Q: What does r2SCAN+rVV10 give for amorphous Zr54Hf46 oxide (remark: a learned potential made the glass)?
A: The mean Born effective charge (BEC) on hafnium atoms is 5.05 e, the mean Born effective charge (BEC) on oxygen atoms is -2.53 e and the mean Born effective charge (BEC) on zirconium atoms is 5.09 e.

Q: What does r2SCAN+rVV10 give for amorphous (SiO2)0.828(K2O)0.075(MgO)0.097 (remark: a learned potential made the glass; the cells have voids)?
A: The mean Born effective charge (BEC) on potassium atoms is 1.18 e, the mean Born effective charge (BEC) on magnesium atoms is 1.94 e, the mean Born effective charge (BEC) on oxygen atoms is -1.61 e and the mean Born effective charge (BEC) on silicon atoms is 3.12 e.

Task: estimate the r2SCAN+rVV10 result for amorphous Si30Te50Se20 (at.%) (remark: a learned potential made the glass).
Answer: mean Born effective charge (BEC) on selenium atoms -1.38 e, mean Born effective charge (BEC) on silicon atoms 1.90 e and mean Born effective charge (BEC) on tellurium atoms -0.58 e

Task: estimate the r2SCAN+rVV10 result for amorphous Al67Si27Zr6 oxide (remark: a learned potential made the glass).
Answer: mean Born effective charge (BEC) on aluminum atoms 2.80 e, mean Born effective charge (BEC) on oxygen atoms -1.81 e, mean Born effective charge (BEC) on silicon atoms 3.21 e and mean Born effective charge (BEC) on zirconium atoms 4.38 e

Q: What does r2SCAN+rVV10 give for amorphous Ge30Te50S20 (at.%) (remark: a learned potential made the glass)?
A: The mean Born effective charge (BEC) on germanium atoms is 2.31 e, the mean Born effective charge (BEC) on sulfur atoms is -2.05 e and the mean Born effective charge (BEC) on tellurium atoms is -0.53 e.

Q: What does r2SCAN+rVV10 give for amorphous Hf56Al35Si9 oxynitride with 30% N (remark: a learned potential made the glass)?
A: The mean Born effective charge (BEC) on aluminum atoms is 2.93 e, the mean Born effective charge (BEC) on hafnium atoms is 4.69 e, the mean Born effective charge (BEC) on nitrogen atoms is -2.86 e, the mean Born effective charge (BEC) on oxygen atoms is -2.35 e and the mean Born effective charge (BEC) on silicon atoms is 3.31 e.